Calculated properties

We ran r2SCAN+rVV10 on monoclinic ReSbO2F8 (P2_1/c) and found that its zz component of the Re electric-field-gradient tensor in its principal axis system is 24.4 ×10²¹ V/m², its (Vxx − Vyy)/Vzz at the Re site is 0.89, its unsigned quadrupole coupling constant (QCC) of Re is 1144 MHz and its frequency of the uppermost Re NQR line is 308 MHz. When tetragonal Mg2Ni (I4/mmm) is calculated with DFT-r2SCAN, the zz component of the Mg electric-field-gradient tensor in its principal axis system is 0.59 ×10²¹ V/m², the (Vxx − Vyy)/Vzz at the Mg site is 0.00, the unsigned quadrupole coupling constant (QCC) of Mg is 2.82 MHz, the frequency of the uppermost Mg NQR line is 0.846 MHz, the zz component of the Ni electric-field-gradient tensor in its principal axis system is -1.34 ×10²¹ V/m² and the (Vxx − Vyy)/Vzz at the Ni site is 0.00. We ran r2SCAN+rVV10 on orthorhombic CsAu2PSe4 (I222) and found that its zz component of the Se electric-field-gradient tensor in its principal axis system is 43.4 ×10²¹ V/m² and its (Vxx − Vyy)/Vzz at the Se site is 0.86. When monoclinic C14H12BrF3O2 (P2_1) is calculated with r2SCAN+rVV10, the zz component of the Br electric-field-gradient tensor in its principal axis system is 74.4 ×10²¹ V/m², the (Vxx − Vyy)/Vzz at the Br site is 0.08, the unsigned quadrupole coupling constant (QCC) of Br is 555 MHz and the frequency of the uppermost Br NQR line is 278 MHz. When rhombohedral GaC3NH12 (R3m) is calculated with r2SCAN+rVV10, the zz component of the N electric-field-gradient tensor in its principal axis system is -6.79 ×10²¹ V/m², the (Vxx − Vyy)/Vzz at the N site is 0.00, the unsigned quadrupole coupling constant (QCC) of N is 3.35 MHz, the frequency of the uppermost N NQR line is 2.52 MHz, the zz component of the Ga electric-field-gradient tensor in its principal axis system is 19.0 ×10²¹ V/m² and the (Vxx − Vyy)/Vzz at the Ga site is 0.00. We ran DFT-r2SCAN on tetragonal Ta4Pt5Ge5 (I-4) and found that its zz component of the Ta electric-field-gradient tensor in its principal axis system is 3.23 ×10²¹ V/m², its (Vxx − Vyy)/Vzz at the Ta site is 0.67, its unsigned quadrupole coupling constant (QCC) of Ta is 248 MHz and its frequency of the uppermost Ta NQR line is 50.6 MHz. We ran DFT-r2SCAN on monoclinic Mg6In5Ge (P2/m) and found that its zz component of the Ge electric-field-gradient tensor in its principal axis system is -4.96 ×10²¹ V/m², its (Vxx − Vyy)/Vzz at the Ge site is 0.50, its unsigned quadrupole coupling constant (QCC) of Ge is 23.5 MHz and its frequency of the uppermost Ge NQR line is 3.83 MHz. We ran DFT-r2SCAN on orthorhombic YSc3Cu2 (Pmc2_1) and found that its zz component of the Y electric-field-gradient tensor in its principal axis system is -3.83 ×10²¹ V/m² and its (Vxx − Vyy)/Vzz at the Y site is 0.33. When U(HPO3)2 (P-3m1) is calculated with r2SCAN+rVV10, the zz component of the O electric-field-gradient tensor in its principal axis system is 8.44 ×10²¹ V/m², the (Vxx − Vyy)/Vzz at the O site is 0.05, the unsigned quadrupole coupling constant (QCC) of O is 5.23 MHz and the frequency of the uppermost O NQR line is 1.57 MHz. When orthorhombic La2RhIr4B4 (Fmmm) is calculated with DFT-r2SCAN, the zz component of the La electric-field-gradient tensor in its principal axis system is -20.8 ×10²¹ V/m², the (Vxx − Vyy)/Vzz at the La site is 0.93, the unsigned quadrupole coupling constant (QCC) of La is 104 MHz, the frequency of the uppermost La NQR line is 20.2 MHz and the zz component of the Rh electric-field-gradient tensor in its principal axis system is -7.23 ×10²¹ V/m². When Y4Ni3RuSi4 (P-4m2) is calculated with DFT-r2SCAN, the zz component of the Ru electric-field-gradient tensor in its principal axis system is -4.68 ×10²¹ V/m², the (Vxx − Vyy)/Vzz at the Ru site is 0.00, the unsigned quadrupole coupling constant (QCC) of Ru is 52.0 MHz and the frequency of the uppermost Ru NQR line is 15.6 MHz. When tetragonal Ba4H4ICl3 (P4mm) is calculated with r2SCAN+rVV10, the zz component of the I electric-field-gradient tensor in its principal axis system is 1.64 ×10²¹ V/m², the (Vxx − Vyy)/Vzz at the I site is 0.00, the unsigned quadrupole coupling constant (QCC) of I is 27.2 MHz and the frequency of the uppermost I NQR line is 8.16 MHz.